{"formula": "FeSi4P4", "sg": "P1", "case": "Fe vacancy", "xc": "r2SCAN with HSE06 band edges", "(1-/0) CTL above the VBM [eV]": 1.45, "(1-/0) CTL below the CBM [eV]": 0.42, "(2-/1-) CTL above the VBM [eV]": 1.74, "(2-/1-) CTL below the CBM [eV]": 0.13}